First-principles data

MgLa2SrN [P4/mmm, No. 123] by r2SCAN+rVV10 → electrons per atom (filled shells, La 5d) 2.2, band centre from the Fermi level (filled shells, La 5d) -1.34 eV, electrons per atom (filled shells, La 4f) 0.2, band centre from the Fermi level (filled shells, La 4f) -1.69 eV, electrons per atom (filled shells, N 2p) 4.1, band centre from the Fermi level (filled shells, N 2p) -2.64 eV
Ca3Ag2Ga [P4/mmm] by LDA → lowest optical phonon at the zone centre (negative if imaginary) 68.70 cm⁻¹
TlCaTeBr [R3m] by r2SCAN+rVV10 → electron mass (in the ab plane) 1.4 m_e, electron mass (along c) 1.1 m_e
monolayer HfSe2 on NiTe2 by r2SCAN+rVV10 → unrelaxed work of separation 0.296 J/m², spacing 3.344 Å, work function of the contact 4.648 eV, change of vacuum level on adding the sheet 0.351 eV
AgNbP2O8 [C2/m, No. 12] by r2SCAN with spin–orbit coupling (remark: The holes are so heavy that they may hop rather than move in bands, which the calculation assumes) → undoped conductivity over relaxation time (900 K) 0.00016 ×10¹⁸ per Ω m s
GdK2F5 [Pnma, No. 62] by r2SCAN → mean phonon frequency (K) 137 cm-1, mean phonon frequency (Gd) 142 cm-1, mean phonon frequency (F) 248 cm-1
WZnO4 [P2_1/c, No. 14] by r2SCAN → elastic constant (C11) 258 GPa, elastic constant (C12) 130 GPa, elastic constant (C13) 136 GPa, elastic constant (C22) 236 GPa, elastic constant (C23) 170 GPa, elastic constant (C33) 329 GPa
Tl5SeBr2F [Cmc2_1, No. 36] by r2SCAN+rVV10 → formation energy -1.0 eV per atom
Ga2Ca2O5 (010) [Ima2, No. 46], a half layer of O termination above O, from the bulk band edges by HSE06 → surface electron affinity 3.2 eV
OsRuTb2P2O2 [P-4m2, No. 115] by r2SCAN → states at Fermi level with spin-orbit coupling 0.19 per eV per atom
Hf3Cu4Ge2 [P-62m] by PBEsol with spin–orbit coupling → plasma energy (a) 2.3 eV, plasma energy (c) 2.2 eV
Mg3PON3 [Pmn21] by r2SCAN+rVV10 → hole self-trapping energy 0.15 eV, depth of the self-trapped hole's level 0.84 eV